Simulation summary

| Compound | Space group | System | Functional | Remark | Result |
|---|---|---|---|---|---|
| CoAs₂O₄ | P4₂/m | - | r2SCAN+U | - | energy above the convex hull 0.0 meV atom⁻¹; D_calc 4.56 g/cm3 |
| PbCuNiF₆ | P3̄1c | - | r2SCAN+U | - | separation of the two highest valence bands in the VBM spin channel 0.00 eV |
| K₃UGe₂O₈ | P3̄m1 | - | r2SCAN+U | - | 3p-projected electron count per K site in the occupied bands 6.0; potassium 3p band centre (filled states only, valence band top at zero) -12.05 eV; 6d-projected electron count per U site in the occupied bands 1.7; uranium 6d band centre (filled states only, valence band top at zero) -3.77 eV; 5f-projected electron count per U site in the occupied bands 2.5; uranium 5f band centre (filled states only, valence band top at zero) -1.59 eV |
| face-centered cubic Ru | - | - | r2SCAN | - | mean net atomic charge of Ru from Bader analysis 0.00 e |
| Fe3Al2Ge | P-3m1 | - | PET-OMat-S (machine-learned potential) | - | lowest zone-center optical phonon frequency (negative if imaginary) 169.6 cm⁻¹ |
| K₂LiInAs₂ | Cmce | - | r2SCAN+rVV10 | - | mean on-site force constant Φii of K 32 N/m; mean on-site force constant Φii of Li 34 N/m; mean on-site force constant Φii of In 119 N/m; mean on-site force constant Φii of As 89 N/m |
| BaEuMgAs₂ | Cmc2₁ | - | r2SCAN+rVV10 | - | normalized first moment of the occupied As 4s projected density of states about EF -10.69 eV; 4p-projected electron count per As site in the occupied bands 4.5; normalized first moment of the occupied As 4p projected density of states about EF -2.62 eV |
| V₂Se₃ | C2/c | - | r2SCAN | - | electronic density of states at the Fermi level N(EF) 0.23 per eV per atom |
| Hf4TiVN4 | Cm | - | optB88-vdW | - | calculated energy band gap 0.00 eV |
| CuCdAlTe3 | Cm | electrons | HSE06+SOC | - | Seebeck coefficient at 600 K and a carrier concentration of 1e+18 cm⁻³ -395 uV/K; Seebeck coefficient at 600 K and a carrier concentration of 1e+19 cm⁻³ -231 uV/K; Seebeck coefficient at 600 K and a carrier concentration of 1e+20 cm⁻³ -150 uV/K |
| Hf12In3Al | P4/mmm | - | r2SCAN | - | zz component of the Al electric-field-gradient tensor in its principal axis system -0.33 ×10²¹ V/m²; ηQ(Al) 0.00; abs(CQ) for Al 1.17 MHz; max. NQR freq. (Al) 0.352 MHz |
| Cu2MgSnSe4 | I-4 | - | MPB, on r2SCAN with the gap of HSE06 | - | smallest distance between the centers of two waveguides for 1550 nm light 1129 nm |
| Cd₂MgSSe₂ | P3m1 | - | HSE06 | - | calculated energy band gap 1.98 eV |
| Zn3(BO3)2 | C2/c | - | r2SCAN | - | band gap Eg neglecting spin-orbit coupling (r2SCAN) 3.42 eV |
| (010)-oriented Ni₂Rh₃ surface | P2₁/m | - | RPBE | - | nitrogen adsorption energy calculated with the RPBE functional -0.34 eV; oxygen adsorption energy calculated with the RPBE functional 0.48 eV; ΔE_N* − ΔE_O* (RPBE) -0.81 eV |
| Mn₃Sn₂ | Pnma | +1.8% shear deformation between [100] and [010] | r2SCAN | - | magnetic moment per atom 2.13 μB per atom |
| Sr₂Au₄Ga₃Sb | P4̄m2 | - | r2SCAN | - | zz component of the Sr electric-field-gradient tensor in its principal axis system 1.65 ×10²¹ V/m²; ηQ(Sr) 0.82; abs(CQ) for Sr 12.2 MHz; max. NQR freq. (Sr) 1.91 MHz; zz component of the Sb electric-field-gradient tensor in its principal axis system -10.3 ×10²¹ V/m²; ηQ(Sb) 0.00 |
| ordered CsNa₀.₅Li₁.₅As | Pm | - | HSE06 | - | calculated energy band gap 1.21 eV |
| Ag₂CdGeTeSe₃ | Cm | holes in the valence band | HSE06+SOC | - | Seebeck coefficient at 300 K and a carrier concentration of 1e+18 cm⁻³ 431 uV/K; Seebeck coefficient at 300 K and a carrier concentration of 1e+19 cm⁻³ 246 uV/K; Seebeck coefficient at 300 K and a carrier concentration of 1e+20 cm⁻³ 116 uV/K; Seebeck coefficient at 300 K and a carrier concentration of 1e+21 cm⁻³ 57 uV/K |
| C₁₀H₇Cl₂NO₃S | P1̄ | - | HSE06+D3 | - | D_calc 1.627 g/cm3; mean nearest-neighbour distance 1.254 Å; a-axis length 4.735 Å; lattice parameter b 7.181 Å; c lattice constant 18.32 Å; first-shell ⟨d⟩ at the Cl site 1.679 Å |
| Er₂Ni₃Si₅ | Ibam | - | r2SCAN | - | elastic stiffness C44 99.6 GPa; elastic stiffness C55 83.5 GPa; elastic stiffness C66 106 GPa |
| MgCu₂Sn | Fm3̄m | - | HSE06 | - | mean atomic volume 16.2 Å³/atom |
| InP₄N₇ | Pmn2₁ | - | HSE06 | - | calculated energy band gap 3.77 eV |
| Ag₂Cu₂Al₃ | R3m | V_Ag⁰ (next to 9 Ag and 3 Cu), 28-atom supercell, elemental reference states | PBEsol | - | formation energy 1.05 eV |
| CaSn2F6 | P-1 | Li on Ca's site | r2SCAN+rVV10 with HSE06 band edges | - | number of unpaired spins in charge state +1 0.00; number of unpaired spins in charge state 0 1; number of unpaired spins in charge state -1 0.00 |
| Cr3N | P6322 | -3% biaxial strain in the (0001) plane | PBEsol | - | lowest zone-center optical phonon frequency (negative if imaginary) 150.7 cm⁻¹ |
| LiInMo3O8 | P3m1 | at 600 K | r2SCAN+U | - | lattice contribution to the thermal conductivity 7.3 W/m·K; lattice thermal conductivity κ_pure of isotopically pure material 7.4 W/m·K; phonon thermal conductivity for a grain size of 100 nm 5.2 W/m·K; phononic thermal diffusivity 2.1 mm²/s; volumetric heat capacity at constant volume 3.42 MJ/(m³ K); anharmonic linewidth/frequency (heat-capacity-weighted, %) 1.9 |
| MgTaN₂ | R3̄m | - | PBEsol | - | lowest zone-center optical phonon frequency (negative if imaginary) 212.2 cm⁻¹ |
| ordered Sc₃Hf₀.₅Zr₁.₅ | P2₁/m | - | r2SCAN | - | 3d-projected electron count per Sc site in the occupied bands 1.8; normalized first moment of the occupied Sc 3d projected density of states about EF -0.93 eV; 5d-projected electron count per Hf site in the occupied bands 3.1; normalized first moment of the occupied Hf 5d projected density of states about EF -1.07 eV; 4d-projected electron count per Zr site in the occupied bands 3.3; normalized first moment of the occupied Zr 4d projected density of states about EF -1.11 eV |
| Ga3BiSeTe5 | Cm | on the lattice of BiSb3SeTe5 | r2SCAN+rVV10 | doubtful: the gap is so narrow that the bands may be crossed or inverted | calculated energy band gap 0.14 eV |
| In₂GeS₄ | Pnma | Hᵢ, under the most favorable growth conditions for the defect | r2SCAN with HSE06 band edges | - | formation energy (charge +1, Fermi level at VBM) 0.54 eV; formation energy (charge -1, Fermi level at VBM) 2.71 eV |
| Ca₄P₂O(101) covered by Cu₂HgSiSe₄(010) | - | - | r2SCAN+rVV10 with HSE06 band edges | - | valence band offset Ev(Cu₂HgSiSe₄) − Ev(Ca₄P₂O) -0.35 eV; conduction band offset Ec(Cu₂HgSiSe₄) − Ec(Ca₄P₂O) -1.35 eV |